Ti3WCN3 (P4/mmm) was studied in mBEEF, where its unit-cell volume equals 77.16 Å³ and its number of atoms in the cell equals 8.
tetragonal EuNi2As2 (I4/mmm) was studied in SevenNet-0 (machine-learned potential), where its cell volume equals 170.7 Å³ and its number of formula units Z equals 2.
monoclinic Li2Pb2Se3 (C2/m) was studied in optB88-vdW, where its volume of the unit cell equals 363.2 Å³ and its number of formula units Z equals 2.
Within r2SCAN, tetragonal AgNiSn (I4/mmm) is found to have a volume of the conventional unit cell (12 atoms) of 201.7 Å³.
Within PBEsol, rhombohedral Pt4SiP (R-3m) is found to have a unit-cell volume (hexagonal axes, 18 atoms) of 275.5 Å³.
cubic K2NaTlF6 (Fm-3m) was studied in r2SCAN, where its unit cell volume equals 657.2 Å³, its number of atoms in the cell equals 40 and its volume per atom equals 16.43 Å³.
tetragonal Rh5AgGa4 (P4/mmm) was studied in r2SCAN, where its conventional cell volume equals 139.6 Å³ and its number of formula units Z equals 1.
hexagonal PuF3 (plutonium trifluoride) (P63/mmc) was studied in SevenNet-l3i5 (machine-learned potential), where its unit cell volume equals 107.2 Å³, its number of atoms in the cell equals 8 and its volume per atom equals 13.40 Å³.
Within MACE-MPA-0 (machine-learned potential), monoclinic Pd2Cu2Sn (C2/m) is found to have a unit cell volume of 152.0 Å³ and a number of formula units Z of 2.
Hf4O (Pm-3m) was studied in r2SCAN (remark: doubtful), where its unit-cell volume (5 atoms) equals 90.65 Å³.
Within r²SCAN+rVV10, Mg2Ge2As3P (C2) is found to have a unit-cell volume (16 atoms) of 380.0 Å³.
Within r2SCAN, tetragonal Ca3Mn2P2F4 (I4/mmm) is found to have a unit cell volume of 341.7 Å³ and a number of formula units Z of 2.
Within PBE, trigonal CaGaGeH (P3m1) is found to have a volume of the unit cell of 71.56 Å³ and a number of atoms in the cell of 4.
Within r²SCAN+rVV10, monoclinic YBiHfO5 (P21/c) is found to have a unit cell volume of 449.9 Å³ and a number of atoms in the cell of 32.
Within HSE06, hexagonal CsPbCO3F (P-6m2) is found to have a volume of the unit cell of 128.3 Å³, a number of formula units Z of 1 and a volume per atom of 18.32 Å³.
hexagonal CrB2 (chromium diboride) (P63/mmc) was studied in PBE, where its volume of the unit cell equals 94.21 Å³, its number of atoms in the cell equals 12 and its volume per atom equals 7.851 Å³.
tetragonal NiW2O6 (P42/mnm) was studied in r²SCAN+U, where its conventional cell volume equals 193.7 Å³ and its number of formula units Z equals 2.
Within PBEsol, cubic Mn4Ru4Rh4SiGe3 (P-43m) is found to have a cell volume of 209.5 Å³ and a number of atoms in the cell of 16.
monoclinic CoNi2 (C2/c) was studied in r2SCAN, where its volume of the unit cell (Z = 4) equals 127.0 Å³.
tetragonal CaIr2As2 (I4/mmm) was studied in r2SCAN, where its unit-cell volume equals 190.8 Å³ and its number of formula units Z equals 2.
Within HSE06, orthorhombic V2W2CN3 (Pmm2) is found to have a volume of the conventional unit cell (8 atoms) of 74.64 Å³ and a volume per atom of 9.329 Å³.
Within r2SCAN, trigonal SrSc2HfO6 (P-3m1) is found to have a unit cell volume of 135.6 Å³ and a number of formula units Z of 1.
Within r²SCAN+rVV10, monoclinic Cu5InO4 (P21/c) is found to have a unit-cell volume of 1042 Å³, a number of atoms in the cell of 80 and a volume per atom of 13.02 Å³.
Within HSE06, Pd4NiAuSn2 (Pmmm) is found to have a unit cell volume of 126.5 Å³ and a number of formula units Z of 1.
Fe3CoNi (R3m) was studied in MACE-MPA-0 (machine-learned potential), where its unit cell volume (hexagonal axes) equals 175.9 Å³ and its number of formula units Z equals 3.
elpasolite Rb2NaInF6 was studied in r2SCAN, where its volume of the conventional unit cell (Z = 4) equals 649.2 Å³ and its volume per atom equals 16.23 Å³.
Within r²SCAN+rVV10, hexagonal BaZn2 (P6/mmm) is found to have a cell volume of 82.74 Å³, a number of atoms in the cell of 3 and a volume per atom of 27.58 Å³.
Within B3LYP, monoclinic Zn2P2S6 (zinc phosphorus trisulfide) (C2/m) (remark: it relaxed far from the starting structure) is found to have a unit cell volume (Z = 2) of 697.4 Å³.
monoclinic Y4GeAsSe2 (P2/m) was studied in PET-OMat-S (machine-learned potential), where its volume of the unit cell equals 198.3 Å³, its number of atoms in the cell equals 8 and its volume per atom equals 24.79 Å³.
Within r2SCAN, monoclinic Ca3MnN3 (C2/m) is found to have a unit-cell volume of 515.5 Å³ and a number of atoms in the cell of 28.
Within r²SCAN+rVV10, rhombohedral NaSnP (R-3m) is found to have a unit cell volume (hexagonal axes, Z = 6) of 424.6 Å³.
Within PBEsol, PbGe5C2 (P3m1) is found to have a unit cell volume (8 atoms) of 140.5 Å³.